Simulation summary

Compound	Symmetry	Method	Result
monoclinic Fe$_2$O$_3$	C2/c	r2SCAN+U	volume of the conventional unit cell (80 atoms) 874.4 Å³
monoclinic HgPbGe$_4$Se$_4$Te$_2$	Cm	MACE-MPA-0 (machine-learned potential)	volume of the conventional unit cell 631.5 Å³; number of formula units Z 2
CaCu2C2	Fddd	hybrid DFT (HSE06)	volume of the conventional unit cell (Z = 8) 499.7 Å³; volume per atom 12.49 Å³
tetragonal WP	I4$_1$md	DFT (LDA)	volume of the conventional unit cell (Z = 4) 113.3 Å³
monoclinic CaGe$_2$SiS$_5$	Cm	DFT (PBE)	volume of the conventional unit cell 391.3 Å³; number of formula units Z 2
KBiSeTe	R3m	DFT (r2SCAN)	volume of the conventional unit cell (hexagonal axes) 405.8 Å³; number of atoms in the cell 12
ZnHgSTe	P3m1	PET-OMat-S (machine-learned potential)	volume of the conventional unit cell 112.8 Å³; number of formula units Z 1; volume per atom 28.19 Å³
monoclinic YSc$_3$Al$_4$Si$_4$	Cm	r2SCAN-L	volume of the conventional unit cell (24 atoms) 423.7 Å³
BaZnPF	P4/nmm	DFT (r2SCAN)	volume of the conventional unit cell 162.9 Å³; number of formula units Z 2; volume per atom 20.36 Å³
orthorhombic SrTiO$_3$	Amm2	AM05	volume of the conventional unit cell (Z = 2) 119.0 Å³
monoclinic Si$_2$GeSn	Cm	GFN1-xTB (tight binding)	volume of the conventional unit cell 591.6 Å³; number of atoms in the cell 24
γ-MoC	-	DFT (r2SCAN)	volume of the conventional unit cell 20.70 Å³; number of formula units Z 1
CuIn3As2S2	P-4m2	SevenNet-l3i5 (machine-learned potential)	volume of the conventional unit cell (8 atoms) 203.9 Å³
rhombohedral InTe	R-3m	SevenNet-l3i5+D3(BJ) (machine-learned potential)	volume of the conventional unit cell (hexagonal axes) 422.3 Å³; number of formula units Z 6; volume per atom 35.19 Å³
tetragonal CuAu$_2$Zn$_3$	P4/mmm	hybrid DFT (HSE06)	volume of the conventional unit cell 89.78 Å³; number of formula units Z 1
orthorhombic Pb$_3$Se$_2$Te	Immm	DFT (PBE)	volume of the conventional unit cell 382.2 Å³; number of formula units Z 2
monoclinic Cr$_3$Se$_4$	C2/m	DFT (PBE)	volume of the conventional unit cell 266.4 Å³; number of formula units Z 2
trigonal Zr$_4$Sn$_2$CN	P-3m1	optB88-vdW	volume of the conventional unit cell (Z = 1) 142.3 Å³
tetragonal K$_2$SCl$_4$IBr	I4	DFT (PBEsol)	volume of the conventional unit cell (Z = 2) 509.7 Å³; volume per atom 28.32 Å³
monoclinic AgTeO$_3$	C2/m	rev-vdW-DF2	volume of the conventional unit cell (20 atoms) 326.6 Å³
hexagonal HfN	P6$_3$/mmc	DFT (PBEsol)	volume of the conventional unit cell 45.67 Å³; number of formula units Z 2
orthorhombic Ag$_4$Co	Ibam	DFT (PBEsol)	volume of the conventional unit cell 316.9 Å³; number of formula units Z 4; volume per atom 15.85 Å³
ZnCd5S4Se2	Cm	DFT (PBEsol)	volume of the conventional unit cell 595.5 Å³; number of formula units Z 2
half-Heusler MgCuSn	-	DFT (PBEsol)	volume of the conventional unit cell (Z = 4) 233.2 Å³